Computed values

r2SCAN+rVV10 predicts that orthorhombic Ag3ScZrTe5 [#20] has a net magnetic moment μ of 0.00 μB per atom.